* YAuTe₂ (space group Amm2): HSE06 + spin-orbit coupling undoped conductivity over relaxation time (300 K) 500 ×10¹⁸ per Ω m s, undoped conductivity over relaxation time (600 K) 500 ×10¹⁸ per Ω m s, undoped conductivity over relaxation time (900 K) 500 ×10¹⁸ per Ω m s
* LaAs2P (space group Pm): HSE06 + spin-orbit coupling undoped conductivity over relaxation time (best conducting, 300 K) 2.9 ×10¹⁸ per Ω m s, undoped conductivity over relaxation time (best conducting, 600 K) 8.1 ×10¹⁸ per Ω m s, undoped conductivity over relaxation time (best conducting, 900 K) 16 ×10¹⁸ per Ω m s, undoped conductivity over relaxation time (second, 300 K) 1.7 ×10¹⁸ per Ω m s, undoped conductivity over relaxation time (second, 600 K) 5.6 ×10¹⁸ per Ω m s, undoped conductivity over relaxation time (second, 900 K) 11 ×10¹⁸ per Ω m s
* PbSnTe₂ (space group R-3m): r2SCAN + spin-orbit coupling (remark: The undoped crystal's own electrons and holes change the coefficient by 10 μV/K or more up to 10¹⁸ per cm³ at 300 K, up to 10¹⁹ at 600 K and up to 10²⁰ at 900 K, and the second set's often at heavier doping and lower temperature too. Those values hang on the gap, and on giving electrons and holes the same relaxation time. r2SCAN usually makes a gap too narrow. HSE06 gives these bands a gap of 0.06 eV) undoped conductivity over relaxation time (a, 300 K) 0.56 ×10¹⁸ per Ω m s, undoped conductivity over relaxation time (a, 600 K) 2.6 ×10¹⁸ per Ω m s, undoped conductivity over relaxation time (a, 900 K) 7.0 ×10¹⁸ per Ω m s, undoped conductivity over relaxation time (c, 300 K) 0.54 ×10¹⁸ per Ω m s, undoped conductivity over relaxation time (c, 600 K) 2.6 ×10¹⁸ per Ω m s, undoped conductivity over relaxation time (c, 900 K) 7.2 ×10¹⁸ per Ω m s
* NbO₂ (space group C2/m): HSE06 + spin-orbit coupling undoped conductivity over relaxation time (third, 300 K) 0.0026 ×10¹⁸ per Ω m s, undoped conductivity over relaxation time (third, 600 K) 0.15 ×10¹⁸ per Ω m s, undoped conductivity over relaxation time (third, 900 K) 0.67 ×10¹⁸ per Ω m s